Computed values

Calculations on a randomly mixed alloy of Ba0.905Pb0.095TiO3 (P4mm) with r²SCAN (remark: The cell didn't keep the structure that is given, since the atoms of one kind of site moved 0.10 Å together, so its values are those of a distorted form) yield an avg. interatomic distance for bonded Ba–O pairs of 2.84 Å and an avg. interatomic distance for bonded Pb–O pairs of 2.85 Å.
Calculations on a randomly mixed alloy of SnTe0.233As0.767 (Fm-3m) with r2SCAN+rVV10 (remark: The cell didn't keep the structure that is given, since the atoms of one kind of site moved 0.17 Å together and it was strained by 5%, so its values are those of a distorted form) yield an avg. interatomic distance for bonded Sn–Te pairs of 3.10 Å and an avg. interatomic distance for bonded Sn–As pairs of 2.95 Å.